Compound  Symmetry  System  Method  Remark  Result
GeHTe  P-1  -  r2SCAN+rVV10  -  mean Bader charge (Ge) 0.36 e; mean Bader charge (H) -0.02 e; mean Bader charge (Te) -0.34 e
RhPdZn6  P4/mmm  -  r2SCAN meta-GGA  -  elastic constant (C11) 164 GPa; elastic constant (C12) 132 GPa; elastic constant (C13) 126 GPa; elastic constant (C33) 166 GPa; elastic constant (C44) 71.6 GPa; elastic constant (C66) 78.6 GPa
SnS2O6F2  P21/c  (100) surface, ending in O (out of SnO) over Sn (out of SnO) and O, from the bulk band edges  HSE06 hybrid DFT  -  surface ionization energy 7.42 eV
MgCrAu14  P4/mmm, No. 123  -  r2SCAN meta-GGA  -  computed band gap with spin-orbit coupling 0.00 eV
Bi2Se4Cl7  P-1  -  r2SCAN+rVV10 shifted to the HSE06 gap  -  refractive index at 589 nm (at 24° from c) 1.85; refractive index at 589 nm (at 24° from a) 2.17; refractive index at 589 nm (at 21° from b) 2.48
Ti2Mn2RuIrSi2  P-4m2, No. 115  -  r2SCAN meta-GGA  -  states at the Fermi level per eV per atom of its element (Ti 3d) 0.10; states at the Fermi level per eV per atom of its element (Mn 3d) 1.16; states at the Fermi level per eV per atom of its element (Ru 4d) 0.40; states at the Fermi level per eV per atom of its element (Ir 5d) 0.22; states at the Fermi level per eV per atom of its element (Si 3p) 0.030
GaMoO4  I41md  -  r2SCAN+U  -  computed non-polar reference's band gap 1.52 eV
hexagonal carbon (0001)/rhombohedral NaInS2 (10-14)  -  -  r2SCAN+rVV10  this method failed a lab check: work of separation  work of separation 0.30 J/m²